DFT results

* ordered In$_{0.375}$Ga$_{0.625}$Se (space group P3m1, no. 156), Sn at the Ga position (site 4 of 5), 1 in 15: HSE06+D3(BJ) calculated electronic gap between occupied and empty levels 0.000 eV, maximum spin magnetic moment on a single atom 0.173 Bohr magnetons